First-principles data

r²SCAN+rVV10 with HSE06 band edges gives InGaP<sub>2</sub>(001) [zincblende (100)] grown on GaAs(100), lattice match 2 a VBM of InGaP<sub>2</sub> relative to GaAs of -0.419 eV and a CBM of InGaP<sub>2</sub> relative to GaAs of 0.0556 eV. In the lab, the interface of Ga0.5In0.5P with GaAs shows a conduction band offset of 221 meV (Ga0.5In0.5P's edge is the higher, film, lattice-matched, from well depth fitted to low-temperature absorption spectrum, infrared intersubband absorption). In the lab, the interface of In0.5Ga0.5P with GaAs shows a valence band offset of 0.24 eV (in size, capacitance profiling).